Calculated properties

DFT-r2SCAN predicts that TiNiAl2 (space group P4/mmm, tetragonal) has an interband ε2 (3 eV) of 15 and an interband ε2 (5 eV) of 10.
DFT-r2SCAN predicts that CaMgPd6 (space group P4/mmm) has an interband ε2 (0.5 eV) of 59, an interband ε2 (0.75 eV) of 44, an interband ε2 (1 eV) of 33, an interband ε2 (1.25 eV) of 29, an interband ε2 (1.5 eV) of 22 and an interband ε2 (2 eV) of 16.
DFT-r2SCAN gives LiFe6Ge4 (space group R-3m, rhombohedral) an interband ε2 (0.5 eV) of 59, an interband ε2 (0.75 eV) of 41, an interband ε2 (1 eV) of 36, an interband ε2 (1.25 eV) of 29, an interband ε2 (1.5 eV) of 27 and an interband ε2 (2 eV) of 22.
DFT-r2SCAN predicts that Sc2PtSn (space group P21/m, monoclinic) has an interband ε2 (0.5 eV) of 28, an interband ε2 (0.75 eV) of 42, an interband ε2 (1 eV) of 45, an interband ε2 (1.25 eV) of 35, an interband ε2 (1.5 eV) of 25 and an interband ε2 (2 eV) of 20.
DFT-r2SCAN predicts that La2NiAu3Sn4 (space group P-4m2, tetragonal) has an interband ε2 (0.5 eV) of 54, an interband ε2 (0.75 eV) of 28, an interband ε2 (1 eV) of 20, an interband ε2 (1.25 eV) of 27, an interband ε2 (1.5 eV) of 24 and an interband ε2 (2 eV) of 18.
DFT-r2SCAN predicts that ZnIn14Ga (space group Cmmm, orthorhombic) has an interband ε2 (3 eV) of 4.1 and an interband ε2 (5 eV) of 0.86.
DFT-r2SCAN gives Au2In3Ga (space group P-4m2) an interband ε2 (0.5 eV) of 83, an interband ε2 (0.75 eV) of 47, an interband ε2 (1 eV) of 34, an interband ε2 (1.25 eV) of 23, an interband ε2 (1.5 eV) of 18 and an interband ε2 (2 eV) of 31.
DFT-r2SCAN predicts that ScRh6Al5 (space group Cmmm, orthorhombic) has an interband ε2 (3 eV) of 12 and an interband ε2 (5 eV) of 8.5.
DFT-r2SCAN predicts that RuPd3In4 (space group P4/mmm, tetragonal) has an interband ε2 (3 eV) of 7.9 and an interband ε2 (5 eV) of 8.3.
DFT-r2SCAN gives NiPd3Sb2 (space group Ibam, orthorhombic) an interband ε2 (3 eV) of 11 and an interband ε2 (5 eV) of 6.7.
DFT-r2SCAN gives V2CSe (space group P63/mmc, hexagonal) an interband ε2 (3 eV) of 12 and an interband ε2 (5 eV) of 14.
r²SCAN+rVV10 predicts that AgTe2Se3 (space group Immm, orthorhombic) has an interband ε2 (0.5 eV) of 131, an interband ε2 (0.75 eV) of 91, an interband ε2 (1 eV) of 49, an interband ε2 (1.25 eV) of 27, an interband ε2 (1.5 eV) of 24 and an interband ε2 (2 eV) of 21.
DFT-r2SCAN gives ErPt2 (space group Fd-3m) an interband ε2 (0.5 eV) of 45, an interband ε2 (0.75 eV) of 64, an interband ε2 (1 eV) of 33, an interband ε2 (1.25 eV) of 23, an interband ε2 (1.5 eV) of 17 and an interband ε2 (2 eV) of 22.
DFT-r2SCAN predicts that CaY2Zn3 (space group P4/mmm, tetragonal) has an interband ε2 (0.5 eV) of 44, an interband ε2 (0.75 eV) of 21, an interband ε2 (1 eV) of 26, an interband ε2 (1.25 eV) of 19, an interband ε2 (1.5 eV) of 17 and an interband ε2 (2 eV) of 13.
DFT-r2SCAN gives Y4RuAg (space group F-43m, cubic) an interband ε2 (3 eV) of 12 and an interband ε2 (5 eV) of 5.1.
DFT-r2SCAN predicts that Mg6Rh5Sn (space group Immm, orthorhombic) has an interband ε2 (0.5 eV) of 64, an interband ε2 (0.75 eV) of 48, an interband ε2 (1 eV) of 45, an interband ε2 (1.25 eV) of 40, an interband ε2 (1.5 eV) of 29 and an interband ε2 (2 eV) of 16.
DFT-r2SCAN gives CaLa2Cu2Al7 (space group R-3m, rhombohedral) an interband ε2 (0.5 eV) of 42, an interband ε2 (0.75 eV) of 40, an interband ε2 (1 eV) of 40, an interband ε2 (1.25 eV) of 35, an interband ε2 (1.5 eV) of 37 and an interband ε2 (2 eV) of 29.
r²SCAN+rVV10 predicts that Sr2Au2Bi (space group P4/mbm, tetragonal) has an interband ε2 (0.5 eV) of 23, an interband ε2 (0.75 eV) of 8.7, an interband ε2 (1 eV) of 10, an interband ε2 (1.25 eV) of 15, an interband ε2 (1.5 eV) of 9.8 and an interband ε2 (2 eV) of 19.